cubic lanthanum palladium oxide La₂Pd₂O₇ (space group Fd3̄m) / DFT (r2SCAN) / strongest infrared line 522 cm-1 / strongest infrared line's intensity 4290 km/mol / total infrared intensity 7685 km/mol / highest polar longitudinal frequency 587 cm-1
hexagonal lutetium zinc germanide LuZnGe (space group P6₃/mmc) / rev-vdW-DF2 / density of states within about 0.2 eV of the Fermi level 0.472 states/eV per atom
Ba2Bi2O2Te3 (space group C2/m) / r2SCAN+rVV10 / vibrational free energy (50 K) 25 meV/atom / vibrational free energy (100 K) 18 meV/atom / vibrational free energy (200 K) -10 meV/atom / vibrational free energy (298 K) -49 meV/atom / vibrational free energy (600 K) -210 meV/atom / vibrational free energy (1000 K) -483 meV/atom
amorphous Zr50Ti39La11 oxide / r2SCAN+rVV10 (remark: a learned potential made the glass) / Cahill-Pohl minimum thermal conductivity at 300 K 1.1 W/(m K) / Cahill-Pohl minimum thermal conductivity at high temperature 1.2 W/(m K) / longitudinal speed of sound 5.90 km/s / transverse speed of sound 3.08 km/s
monoclinic ordered Hf₀.₂₅Zr₀.₇₅O₂ (space group Pm) / DFT-PBEsol / volume 9.9 Å³ per atom
monoclinic Ta-W compound Ta₅W₁₁ (space group Pm) / DFT (r2SCAN) / volume 16.4 Å³ per atom
orthorhombic La-Pd-Pt-Zn compound La₆Pd₁₂PtZn₄ (space group Amm2), near configuration / DFT-PBEsol / density of states within about 0.4 eV of the Fermi level 0.381 states/eV per atom / interaction energy of the pair (negative for attraction) 0.513 eV
Sc2ZnAl2 (space group P4/mbm), (100) surface, 13.1 Å film / hybrid DFT (HSE06) / density of states within about 0.2 eV of the Fermi level 0.563 states/eV per atom
ordered Hf₀.₅Zr₀.₅O₂ (space group Pc), La_Hf-La_Zr, alloy in an ordered configuration / PBE0 / binding energy (positive if they attract) (La_Hf(0) + La_Zr(0) → La_Hf–La_Zr(0)) 0.79 eV / binding energy (positive if they attract) (La_Hf(-1) + La_Zr(-1) → La_Hf–La_Zr(-2)) -0.06 eV
tetragonal YRuAsO (space group P4/nmm) / DFT (r2SCAN) / shear modulus 51.5 GPa / Young's modulus 134 GPa / Poisson ratio 0.30 / density 7.14 g/cm³ / hydrostatic bulk modulus 109 GPa / universal anisotropy index 1.0
monoclinic lithium calcium protactinium sulfide Li₃Ca₂PaS₆ (space group C2/m) / r2SCAN+SOC / valence spin splitting 0.00 meV / valence spin splitting coefficient α 0.00 eV Å / conduction spin splitting 0.00 meV / conduction spin splitting coefficient α 0.00 eV Å
monoclinic lead pyroantimonate (space group C2/m), in the unit cell of Ca₂Sb₂O₇ / DFT (r2SCAN) / lowest optical phonon at the zone centre (negative if imaginary) -120.3 cm⁻¹